Simulation summary

| compound | space group | functional | result |
|---|---|---|---|
| alpha-Ni2P2O7 | P21/c | r2SCAN+U | rms displacement u_rms of O along [100] at T = 298 K 0.084 angstrom; root-mean-square displacement of oxygen atoms along b at 298 K 0.081 angstrom; rms vibrational amplitude of oxygen in the c direction at 298 K 0.089 angstrom |
| Ba2LaAg5S6 | C2/m, no. 12 | r2SCAN | rms displacement u_rms of Ag along [100] at T = 298 K 0.161 angstrom; root-mean-square displacement of silver atoms along b at 298 K 0.155 angstrom; rms vibrational amplitude of silver in the c direction at 298 K 0.123 angstrom; rms displacement u_rms of Ba along [100] at T = 298 K 0.106 angstrom; root-mean-square displacement of barium atoms along b at 298 K 0.096 angstrom; rms vibrational amplitude of barium in the c direction at 298 K 0.112 angstrom |
| GaSiAsS | P3m1, no. 156 | r2SCAN+rVV10 | rms vibrational amplitude of gallium in the c direction at 298 K 0.118 angstrom; u_rms of Ga perpendicular to c at 298 K 0.096 angstrom; rms vibrational amplitude of silicon in the c direction at 298 K 0.117 angstrom; u_rms of Si perpendicular to c at 298 K 0.090 angstrom; rms vibrational amplitude of arsenic in the c direction at 298 K 0.118 angstrom; u_rms of As perpendicular to c at 298 K 0.089 angstrom |
| Ba2Bi2O2Se3 | C2/m, no. 12 | r2SCAN+rVV10 | rms displacement u_rms of O along [100] at T = 298 K 0.109 angstrom; root-mean-square displacement of oxygen atoms along b at 298 K 0.103 angstrom; rms vibrational amplitude of oxygen in the c direction at 298 K 0.102 angstrom; rms displacement u_rms of Se along [100] at T = 298 K 0.111 angstrom; root-mean-square displacement of selenium atoms along b at 298 K 0.099 angstrom; rms vibrational amplitude of selenium in the c direction at 298 K 0.137 angstrom |
| ZrVO4 | C2/m, no. 12 | r2SCAN+U | rms displacement u_rms of O along [100] at T = 298 K 0.087 angstrom; root-mean-square displacement of oxygen atoms along b at 298 K 0.101 angstrom; rms vibrational amplitude of oxygen in the c direction at 298 K 0.084 angstrom |
| Mg2CdO3 | Cc | r2SCAN | rms displacement u_rms of O along [100] at T = 298 K 0.087 angstrom; root-mean-square displacement of oxygen atoms along b at 298 K 0.086 angstrom; rms vibrational amplitude of oxygen in the c direction at 298 K 0.090 angstrom |
| HfZrRh2Sb2 | R3m, no. 160 | r2SCAN | rms vibrational amplitude of antimony in the c direction at 298 K 0.063 angstrom; u_rms of Sb perpendicular to c at 298 K 0.063 angstrom |
| K2CuVS4 | Fddd | r2SCAN+rVV10 | rms displacement u_rms of K along [100] at T = 298 K 0.160 angstrom; root-mean-square displacement of potassium atoms along b at 298 K 0.155 angstrom; rms vibrational amplitude of potassium in the c direction at 298 K 0.149 angstrom; rms displacement u_rms of Cu along [100] at T = 298 K 0.095 angstrom; root-mean-square displacement of copper atoms along b at 298 K 0.140 angstrom; rms vibrational amplitude of copper in the c direction at 298 K 0.153 angstrom |
| BeP2O6 (beryllium metaphosphate) | P21/c, no. 14 | r2SCAN | rms displacement u_rms of Be along [100] at T = 298 K 0.088 angstrom; root-mean-square displacement of beryllium atoms along b at 298 K 0.089 angstrom; rms vibrational amplitude of beryllium in the c direction at 298 K 0.087 angstrom; rms displacement u_rms of P along [100] at T = 298 K 0.086 angstrom; root-mean-square displacement of phosphorus atoms along b at 298 K 0.075 angstrom; rms vibrational amplitude of phosphorus in the c direction at 298 K 0.073 angstrom |
| Mg2Si5N8 | Cc, no. 9 | r2SCAN | rms displacement u_rms of Mg along [100] at T = 298 K 0.095 angstrom; root-mean-square displacement of magnesium atoms along b at 298 K 0.074 angstrom; rms vibrational amplitude of magnesium in the c direction at 298 K 0.083 angstrom; rms displacement u_rms of Si along [100] at T = 298 K 0.054 angstrom; root-mean-square displacement of silicon atoms along b at 298 K 0.054 angstrom; rms vibrational amplitude of silicon in the c direction at 298 K 0.052 angstrom |
| Sr3In(BO3)3 | R-3, no. 148 | r2SCAN | rms vibrational amplitude of oxygen in the c direction at 298 K 0.086 angstrom; u_rms of O perpendicular to c at 298 K 0.097 angstrom |
| K2Pb(OH)6 | R-3 | r2SCAN | rms vibrational amplitude of potassium in the c direction at 298 K 0.133 angstrom; u_rms of K perpendicular to c at 298 K 0.147 angstrom; rms vibrational amplitude of lead in the c direction at 298 K 0.104 angstrom; u_rms of Pb perpendicular to c at 298 K 0.102 angstrom; rms vibrational amplitude of oxygen in the c direction at 298 K 0.135 angstrom; u_rms of O perpendicular to c at 298 K 0.128 angstrom |
| Rb2Al2Sb3 | C2/m, no. 12 | r2SCAN+rVV10 | rms displacement u_rms of Sb along [100] at T = 298 K 0.114 angstrom; root-mean-square displacement of antimony atoms along b at 298 K 0.161 angstrom; rms vibrational amplitude of antimony in the c direction at 298 K 0.114 angstrom |
| inverse weberite MnFeF5·2H2O | - | r2SCAN+U | rms displacement u_rms of O along [100] at T = 298 K 0.134 angstrom; root-mean-square displacement of oxygen atoms along b at 298 K 0.224 angstrom; rms vibrational amplitude of oxygen in the c direction at 298 K 0.122 angstrom; rms displacement u_rms of H along [100] at T = 298 K 0.170 angstrom; root-mean-square displacement of hydrogen atoms along b at 298 K 0.237 angstrom; rms vibrational amplitude of hydrogen in the c direction at 298 K 0.179 angstrom |
| Tl4CdI6 | P4/mnc | r2SCAN+rVV10 | rms vibrational amplitude of thallium in the c direction at 298 K 0.209 angstrom; u_rms of Tl perpendicular to c at 298 K 0.185 angstrom; rms vibrational amplitude of cadmium in the c direction at 298 K 0.132 angstrom; u_rms of Cd perpendicular to c at 298 K 0.186 angstrom; rms vibrational amplitude of iodine in the c direction at 298 K 0.144 angstrom; u_rms of I perpendicular to c at 298 K 0.148 angstrom |
| CsSH (cesium hydrosulfide) | I4/m, no. 87 | r2SCAN+rVV10 | rms vibrational amplitude of cesium in the c direction at 298 K 0.155 angstrom; u_rms of Cs perpendicular to c at 298 K 0.155 angstrom; rms vibrational amplitude of hydrogen in the c direction at 298 K 0.222 angstrom; u_rms of H perpendicular to c at 298 K 0.207 angstrom; rms vibrational amplitude of sulfur in the c direction at 298 K 0.150 angstrom; u_rms of S perpendicular to c at 298 K 0.154 angstrom |
| Ba2CdB6O12 | R-3, no. 148 | r2SCAN | rms vibrational amplitude of barium in the c direction at 298 K 0.111 angstrom; u_rms of Ba perpendicular to c at 298 K 0.092 angstrom; rms vibrational amplitude of cadmium in the c direction at 298 K 0.099 angstrom; u_rms of Cd perpendicular to c at 298 K 0.091 angstrom; rms vibrational amplitude of boron in the c direction at 298 K 0.118 angstrom; u_rms of B perpendicular to c at 298 K 0.085 angstrom |
| Bi2TeO6 | P21/c, no. 14 | r2SCAN | rms displacement u_rms of O along [100] at T = 298 K 0.107 angstrom; root-mean-square displacement of oxygen atoms along b at 298 K 0.118 angstrom; rms vibrational amplitude of oxygen in the c direction at 298 K 0.116 angstrom |
| Ba2GdInSe5 | Cmc21, no. 36 | r2SCAN+rVV10 | rms displacement u_rms of Ba along [100] at T = 298 K 0.096 angstrom; root-mean-square displacement of barium atoms along b at 298 K 0.114 angstrom; rms vibrational amplitude of barium in the c direction at 298 K 0.113 angstrom; rms displacement u_rms of Gd along [100] at T = 298 K 0.090 angstrom; root-mean-square displacement of gadolinium atoms along b at 298 K 0.103 angstrom; rms vibrational amplitude of gadolinium in the c direction at 298 K 0.102 angstrom |
| BaW2TeO9 | P21 | r2SCAN | rms displacement u_rms of Ba along [100] at T = 298 K 0.142 angstrom; root-mean-square displacement of barium atoms along b at 298 K 0.103 angstrom; rms vibrational amplitude of barium in the c direction at 298 K 0.094 angstrom; rms displacement u_rms of W along [100] at T = 298 K 0.081 angstrom; root-mean-square displacement of tungsten atoms along b at 298 K 0.076 angstrom; rms vibrational amplitude of tungsten in the c direction at 298 K 0.071 angstrom |
| Cd2Sn2As3P | C2 | r2SCAN+rVV10 | rms displacement u_rms of Cd along [100] at T = 298 K 0.136 angstrom; root-mean-square displacement of cadmium atoms along b at 298 K 0.131 angstrom; rms vibrational amplitude of cadmium in the c direction at 298 K 0.133 angstrom; rms displacement u_rms of Sn along [100] at T = 298 K 0.103 angstrom; root-mean-square displacement of tin atoms along b at 298 K 0.106 angstrom; rms vibrational amplitude of tin in the c direction at 298 K 0.108 angstrom |
| m-MgB12C2 | - | r2SCAN | rms displacement u_rms of Mg along [100] at T = 298 K 0.071 angstrom; root-mean-square displacement of magnesium atoms along b at 298 K 0.080 angstrom; rms vibrational amplitude of magnesium in the c direction at 298 K 0.071 angstrom; rms displacement u_rms of B along [100] at T = 298 K 0.055 angstrom; root-mean-square displacement of boron atoms along b at 298 K 0.056 angstrom; rms vibrational amplitude of boron in the c direction at 298 K 0.055 angstrom |
| V3OF5 | C2/m, no. 12 | r2SCAN+U | rms displacement u_rms of F along [100] at T = 298 K 0.099 angstrom; root-mean-square displacement of fluorine atoms along b at 298 K 0.114 angstrom; rms vibrational amplitude of fluorine in the c direction at 298 K 0.104 angstrom |
| olivine NaYGeO4 | - | r2SCAN | rms displacement u_rms of Na along [100] at T = 298 K 0.118 angstrom; root-mean-square displacement of sodium atoms along b at 298 K 0.107 angstrom; rms vibrational amplitude of sodium in the c direction at 298 K 0.101 angstrom; rms displacement u_rms of Y along [100] at T = 298 K 0.067 angstrom; root-mean-square displacement of yttrium atoms along b at 298 K 0.070 angstrom; rms vibrational amplitude of yttrium in the c direction at 298 K 0.072 angstrom |
| Ba3Mg2Cu2Sb4 | P-3m1, no. 164 | r2SCAN+rVV10 | rms vibrational amplitude of antimony in the c direction at 298 K 0.101 angstrom; u_rms of Sb perpendicular to c at 298 K 0.091 angstrom |
| Ti4GaC2 | Cmcm, no. 63 | r2SCAN | rms displacement u_rms of C along [100] at T = 298 K 0.061 angstrom; root-mean-square displacement of carbon atoms along b at 298 K 0.064 angstrom; rms vibrational amplitude of carbon in the c direction at 298 K 0.065 angstrom |
| Ba4InNbO8 | Cmmm, no. 65 | r2SCAN | rms displacement u_rms of Nb along [100] at T = 298 K 0.058 angstrom; root-mean-square displacement of niobium atoms along b at 298 K 0.069 angstrom; rms vibrational amplitude of niobium in the c direction at 298 K 0.058 angstrom; rms displacement u_rms of O along [100] at T = 298 K 0.104 angstrom; root-mean-square displacement of oxygen atoms along b at 298 K 0.095 angstrom; rms vibrational amplitude of oxygen in the c direction at 298 K 0.106 angstrom |
| CdI2-type hafnium disulfide | - | r2SCAN+rVV10 | rms vibrational amplitude of hafnium in the c direction at 298 K 0.121 angstrom; u_rms of Hf perpendicular to c at 298 K 0.075 angstrom; rms vibrational amplitude of sulfur in the c direction at 298 K 0.099 angstrom; u_rms of S perpendicular to c at 298 K 0.085 angstrom |
| KCuGaF6 | P21/c, no. 14 | r2SCAN | rms displacement u_rms of K along [100] at T = 298 K 0.173 angstrom; root-mean-square displacement of potassium atoms along b at 298 K 0.147 angstrom; rms vibrational amplitude of potassium in the c direction at 298 K 0.157 angstrom; rms displacement u_rms of Cu along [100] at T = 298 K 0.106 angstrom; root-mean-square displacement of copper atoms along b at 298 K 0.106 angstrom; rms vibrational amplitude of copper in the c direction at 298 K 0.085 angstrom |
| CuNi9O10 | P-1, no. 2 | r2SCAN+U | rms displacement u_rms of O along [100] at T = 298 K 0.070 angstrom; root-mean-square displacement of oxygen atoms along b at 298 K 0.071 angstrom; rms vibrational amplitude of oxygen in the c direction at 298 K 0.074 angstrom |
| MgSc2SnO6 | R3 | r2SCAN | rms vibrational amplitude of magnesium in the c direction at 298 K 0.077 angstrom; u_rms of Mg perpendicular to c at 298 K 0.071 angstrom; rms vibrational amplitude of scandium in the c direction at 298 K 0.067 angstrom; u_rms of Sc perpendicular to c at 298 K 0.063 angstrom; rms vibrational amplitude of tin in the c direction at 298 K 0.059 angstrom; u_rms of Sn perpendicular to c at 298 K 0.056 angstrom |
| MoAl3 | C2/m | r2SCAN | rms displacement u_rms of Mo along [100] at T = 298 K 0.053 angstrom; root-mean-square displacement of molybdenum atoms along b at 298 K 0.051 angstrom; rms vibrational amplitude of molybdenum in the c direction at 298 K 0.053 angstrom; rms displacement u_rms of Al along [100] at T = 298 K 0.068 angstrom; root-mean-square displacement of aluminum atoms along b at 298 K 0.071 angstrom; rms vibrational amplitude of aluminum in the c direction at 298 K 0.074 angstrom |